First-principles data

At the r2SCAN+rVV10 level, P-gold(I) bromide shows a mean onsite force constant of the gold atoms of 109 N/m and a mean onsite force constant of the bromine atoms of 92 N/m.
At the r2SCAN+rVV10 level, indium monosulfide [R-3m] shows a mean onsite force constant of the indium atoms of 141 N/m and a mean onsite force constant of the sulfur atoms of 125 N/m.
At the r2SCAN level, chromium aluminum carbide MAX phase shows a mean onsite force constant of the chromium atoms of 259 N/m, a mean onsite force constant of the aluminum atoms of 131 N/m and a mean onsite force constant of the carbon atoms of 272 N/m.
According to r2SCAN, InGaTeO6 [P-31c] has a mean onsite force constant of the indium atoms of 211 N/m, a mean onsite force constant of the gallium atoms of 298 N/m, a mean onsite force constant of the tellurium atoms of 767 N/m and a mean onsite force constant of the oxygen atoms of 249 N/m.
According to r2SCAN, zircon terbium vanadate has a mean onsite force constant of the terbium atoms of 216 N/m, a mean onsite force constant of the vanadium atoms of 821 N/m and a mean onsite force constant of the oxygen atoms of 247 N/m.
At the r2SCAN level, AgRu2(P2O7)2 [P-1] shows a mean onsite force constant of the silver atoms of 51 N/m, a mean onsite force constant of the ruthenium atoms of 537 N/m, a mean onsite force constant of the phosphorus atoms of 909 N/m and a mean onsite force constant of the oxygen atoms of 353 N/m.
At the r2SCAN level, Sc2Ti2O7 [C2/m] shows a mean onsite force constant of the scandium atoms of 238 N/m, a mean onsite force constant of the titanium atoms of 498 N/m and a mean onsite force constant of the oxygen atoms of 220 N/m.
According to r2SCAN, AsPO5 [P212121] has a mean onsite force constant of the arsenic atoms of 591 N/m, a mean onsite force constant of the phosphorus atoms of 971 N/m and a mean onsite force constant of the oxygen atoms of 364 N/m.
At the r2SCAN level, half-Heusler TiPtSn [F-43m] shows a mean onsite force constant of the titanium atoms of 154 N/m, a mean onsite force constant of the platinum atoms of 203 N/m and a mean onsite force constant of the tin atoms of 184 N/m.
At the r2SCAN level, ZnBe2Se3 [Cc] shows a mean onsite force constant of the zinc atoms of 113 N/m, a mean onsite force constant of the beryllium atoms of 116 N/m and a mean onsite force constant of the selenium atoms of 161 N/m.
At the r2SCAN+rVV10 level, ordered W0.25Mo0.75Se2 [P-6m2] shows a mean onsite force constant of the tungsten atoms of 368 N/m, a mean onsite force constant of the molybdenum atoms of 352 N/m and a mean onsite force constant of the selenium atoms of 194 N/m.
According to r2SCAN+U, NiCoFeO4 [Imma] has a mean onsite force constant of the nickel atoms of 259 N/m, a mean onsite force constant of the cobalt atoms of 442 N/m, a mean onsite force constant of the iron atoms of 301 N/m and a mean onsite force constant of the oxygen atoms of 232 N/m.
According to r2SCAN, Na3Mg2P5O16 [P2/c] has a mean onsite force constant of the sodium atoms of 47 N/m, a mean onsite force constant of the magnesium atoms of 158 N/m, a mean onsite force constant of the phosphorus atoms of 1051 N/m and a mean onsite force constant of the oxygen atoms of 382 N/m.
At the r2SCAN+rVV10 level, In4Sb3As [P-43m] shows a mean onsite force constant of the indium atoms of 114 N/m, a mean onsite force constant of the antimony atoms of 135 N/m and a mean onsite force constant of the arsenic atoms of 131 N/m.
At the r2SCAN level, Sr2YNbO6 [P21/c] shows a mean onsite force constant of the strontium atoms of 107 N/m, a mean onsite force constant of the yttrium atoms of 258 N/m, a mean onsite force constant of the niobium atoms of 434 N/m and a mean onsite force constant of the oxygen atoms of 167 N/m.